Calculated properties

Crystal	Symmetry	Case	Method	Remark	Result	experiment
Mg6RhAu2	P-3m1, #164	-	r²SCAN	-	states at the Fermi level per eV per atom of its element (Rh 4d) 0.60; states at the Fermi level per eV per atom of its element (Au 5d) 0.060	-
Ba2MgS3	Pnma, #62	-	r2SCAN+rVV10	-	nearest neighbours (Mg–S) 2.39 Å; nearest neighbours (Ba–S) 3.16 Å	-
Y3Mg3Ag2Au	P-62m	-	r²SCAN	-	width of hyperbolic range 0.00 eV; mean interband ε2 from 800 to 2500 nm 36	-
Rb2MgMnF6	Fm-3m, #225	spin polarization neglected	GGA-PBEsol	-	volume 13.1 Å³ per atom	-
KAg2AsSe3S	Cm	-	r2SCAN+rVV10	-	energy above hull 20 meV/atom; cohesive energy 3.10 eV/atom; density 4.89 g/cm³	-
Si(NH2)2F2	C2/m, #12	-	r2SCAN+rVV10 shifted to the HSE06 gap	-	onset of direct absorption at 1 per μm 7.86 eV; calculated onset above band gap 0.36 eV; onset of direct absorption at 10 per μm 9.28 eV; direct absorption at 589 nm 0.00 per μm; efficiency of an ideal solar cell 0.5 μm thick by direct absorption 0.0 %	-
ordered ZnI0.5Br1.5	P-4m2, #115	-	r²SCAN	-	density of states within about 0.2 eV of the Fermi level 0.123 states/eV per atom	-
AcN	P6_3mc, #186	-	TASK	-	calculated band gap 1.21 eV	-
CaY2Se4	Imma, #74	at 600 kelvin	r2SCAN+rVV10	-	lattice thermal conductivity within one 100 nm grain (a) 2.1 W/(m K); lattice thermal conductivity within one 100 nm grain (b) 1.4 W/(m K); lattice thermal conductivity within one 100 nm grain (c) 1.6 W/(m K)	-
In4GeSe4	Pa-3, #205	-	r2SCAN+rVV10	-	distance to the next valence band 0.00 eV	-
Sc2CoAg	P4/mmm, #123	-	HSE	-	bulk modulus 83 GPa	-
double perovskite Ba2DySbO6	-	N replacing O	r2SCAN with HSE06 band edges	4f levels left out	transition level above valence band (+1/0) 1.32 eV; transition level below conduction band (+1/0) 4.31 eV; transition level above valence band (0/-1) 2.23 eV; transition level below conduction band (0/-1) 3.40 eV	-
K2AgBi	Cmcm	-	HSE06 + SOC	-	undoped Seebeck coefficient with scattering by density of states (600 K) -885 μV/K; undoped Seebeck coefficient with scattering by density of states (900 K) -571 μV/K	-
BaAl2Sb2O7	R32	-	r²SCAN	signs depend on the cell's orientation	piezoelectric strain coefficient (d11) -3.8 pC/N; piezoelectric strain coefficient (d14) -1.3 pC/N	-
SrV2O6(100) [Pnma] on a ZrO2(101) [P4_2/nmc] substrate	-	-	r2SCAN+rVV10 with HSE06 band edges	-	valence offset (film less substrate) -2.55 eV; conduction offset (film less substrate) -4.04 eV	-
Bi3TaO7	P-1, #2	-	r²SCAN	-	shear modulus 49.2 GPa; Young's modulus 124 GPa; Poisson ratio 0.25; density 9.30 g/cm³; hydrostatic bulk modulus 77.6 GPa; universal anisotropy index 1.3	Bi3TaO7 (phase not stated): density = 9.327 g/cm³ (from XRD lattice parameters)
amorphous SiO2/largely crystalline HfO2 with an oxide layer of Po, at 10.9×10¹⁴ cations/cm²	-	-	r2SCAN with HSE06's opening	a learned potential made the glass; this method failed its lab check	calculated slab gap 3.370 eV	-
MgRh2Sn	Fm-3m, #225	-	r²SCAN	-	electrons per atom (filled shells, Rh 4d) 8.7; band centre from the Fermi level (filled shells, Rh 4d) -2.92 eV; electrons per atom (filled shells, Sn 5s) 1.3; band centre from the Fermi level (filled shells, Sn 5s) -9.01 eV; electrons per atom (filled shells, Sn 5p) 2.9; band centre from the Fermi level (filled shells, Sn 5p) -4.51 eV	-
PbNiO3	R3c	-	r2SCAN+U	-	electron mass (in the ab plane) 0.27 m_e; electron mass (along c) 0.28 m_e	-
Mn	I-43m, #217	(211) surface, outermost layer 2 Mn (out of 6 Mn), subsurface Mn	r²SCAN	-	work function 3.85 eV	Mn (I-43m): work function = 3.95 eV (approximate, photoelectric threshold)
GaVF5	C2/c	(001) surface, slab: large	the study of adsorption in HSE06 (starting from r2SCAN's structures)	-	adsorption energy of H by HSE06 0.53 eV	-
SnPb3F4Br4	Cm, #8	-	SOGGA	doubtful: it includes the strain energy of another functional's geometry	energy of mixing from SnFBr and PbFBr in the P21/m structure -1.690 meV/atom	-
K3B3O4(OH)4·2H2O	Cmc21	-	r²SCAN	without LO-TO splitting	highest zone-center phonon frequency 3504 cm⁻¹	-
ZnBe2Te3	Cc, #9	-	r²SCAN	-	electrons per atom (filled shells, Zn 3d) 10; band centre from the valence band top (filled shells, Zn 3d) -6.91 eV; electrons per atom (filled shells, Te 5s) 1.6; band centre from the valence band top (filled shells, Te 5s) -11.19 eV; electrons per atom (filled shells, Te 5p) 4.4; band centre from the valence band top (filled shells, Te 5p) -2.67 eV	-
Ra3TiS5	I4/mcm, #140	at 300 kelvin	r2SCAN+rVV10	-	frequency below which heat is carried in 100 nm grains (50%) 35 cm-1; frequency below which heat is carried in 100 nm grains (90%) 168 cm-1	-
LaKF4	P4/mmm, #123	-	HSE03	-	onset of strong absorption (10 per μm) 9.643 eV; reflectance at 589 nm 3.930 %; refractive index at 589 nm 1.494; extinction coefficient at 589 nm 0.000; refractive index at 193 nm 1.581; extinction coefficient at 193 nm 0.000	-
Cu5As	P-62m, #189	-	r²SCAN	-	interband ε2 (3 eV) 10; interband ε2 (5 eV) 7.3	-
Y2AuSi	Amm2	-	r²SCAN	-	colour CIELAB (L*) 76; colour CIELAB (a*) 0.00; colour CIELAB (b*) 2; colour CIELAB (C*) 2	-
ordered SrBr1.5Cl0.5	C2/m, #12	-	r2SCAN+rVV10	-	volume 33.8 Å³ per atom	-
CoRh2Ir	Cm, #8	-	r²SCAN	-	plasma frequency 4.85 eV; rms Fermi velocity 3.46 ×10⁵ m/s; resistivity times mean free path 8.06 ×10⁻¹⁶ Ω m²; lowest plasma frequency 3.41 eV; highest plasma frequency 6.46 eV; resistivity times mean free path along best axis 4.89 ×10⁻¹⁶ Ω m²	-
Na5Fe2(CO3)2(PO4)2	Pm, #6	-	r2SCAN+U shifted to the HSE06 gap	-	calculated onset above band gap 1.17 eV; onset of direct absorption at 10 per μm 4.11 eV; direct absorption at 589 nm 0.014 per μm; efficiency of an ideal solar cell 0.5 μm thick by direct absorption 2.7 %	-
Cs2KPtO2	Pnnm, #58	-	r2SCAN+rVV10	-	mean Bader charge (Cs) 0.75 e; mean Bader charge (K) 0.83 e; mean Bader charge (Pt) 0.02 e; mean Bader charge (O) -1.18 e	-